Computed values

tetragonal Y4Rh3Pd in P4/mmm, #123 by PBEsol => minimum optical phonon frequency ω_min at the Γ point (imaginary modes negative) 79.38 cm⁻¹, ρ_ph(300 K) in the ab plane 10.61 uOhm cm, phonon contribution to the c-axis resistivity at 300 K 8.324 uOhm cm, λ_e-ph 0.166, 300 K electron mean free path 16.76 nm
orthorhombic MgScTiCSn in Pmmm, #47 by PBEsol => minimum optical phonon frequency ω_min at the Γ point (imaginary modes negative) 127.9 cm⁻¹
rhombohedral Sn3TeSe5 in R3, #146, (0001) biaxial strain, ε = -0.75% by LDA => minimum optical phonon frequency ω_min at the Γ point (imaginary modes negative) 54.88 cm⁻¹
In4As3Sb in R3m by PET-OMat-S (machine-learned potential) => minimum optical phonon frequency ω_min at the Γ point (imaginary modes negative) 28.98 cm⁻¹
tetragonal TaMo4 in I4/m, #87, (001)-plane biaxial strain: +3.6%, cell clamped out of plane by CHGNet 0.3.0 (machine-learned potential) => minimum optical phonon frequency ω_min at the Γ point (imaginary modes negative) 42.86 cm⁻¹
Ru3As2 in P-3m1, on the lattice of Ru3P2 by r2SCAN => minimum optical phonon frequency ω_min at the Γ point (imaginary modes negative) 156.2 cm⁻¹
tetragonal PtS in P4_2/m, #84, (001) biaxial strain, ε = -0.75% by PBEsol => minimum optical phonon frequency ω_min at the Γ point (imaginary modes negative) 70.55 cm⁻¹
trigonal TaSi2C3 in P3m1, #156, -1% [0001] uniaxial strain by PBEsol => minimum optical phonon frequency ω_min at the Γ point (imaginary modes negative) 84.07 cm⁻¹
trigonal Al3NAs2 in P3m1, #156 by PET-OMat-S (machine-learned potential) => minimum optical phonon frequency ω_min at the Γ point (imaginary modes negative) 61.23 cm⁻¹